First-principles data

BPd₂ in I4/mcm by PBEsol+DMFT → electronic heat capacity coefficient 2.676 mJ/(mol K²)
WVS3Se in P3m1, +1.5% biaxial strain in the (0001) plane by PBEsol+DMFT → electronic heat capacity coefficient 13.428 mJ/(mol K²)
Cr₂La₃N₆(101) slab in I4/mmm, 11.2 Å film by PBEsol+DMFT → electronic heat capacity coefficient 28.64 mJ/(mol K²)
ordered MnP₀.₂₅As₀.₇₅ in Pm, +3.6% uniaxial strain along [001] by PBEsol+DMFT → electronic heat capacity coefficient 18.352 mJ/(mol K²)
As₂Mo in P6₃/mmc, on the lattice of CrAs2 by PBEsol+DMFT → electronic heat capacity coefficient 0.849 mJ/(mol K²)
AgNiPt₄Rh₃ in Fmm2 by PBEsol+DMFT → electronic heat capacity coefficient 62.163 mJ/(mol K²)
CoGeNi₂ in F4̄3m by PBEsol+DMFT → electronic heat capacity coefficient 9.116 mJ/(mol K²)
Mo₅Ti in P1̄ by PBEsol+DMFT → electronic heat capacity coefficient 8.676 mJ/(mol K²)
Al₄CoCuW₂ in R3̄m by PBEsol+DMFT → electronic heat capacity coefficient 13.552 mJ/(mol K²)
Au₄Nb in I4/m, -2.4% uniaxial strain along [001], other dimensions held by PBEsol+DMFT → electronic heat capacity coefficient 15.970 mJ/(mol K²)
CoGa₂Ni in P4/mmm by PBEsol+DMFT → electronic heat capacity coefficient 11.980 mJ/(mol K²)
Hf₃MoN₃ in R3m, at 6 GPa by PBEsol+DMFT → electronic heat capacity coefficient 12.754 mJ/(mol K²)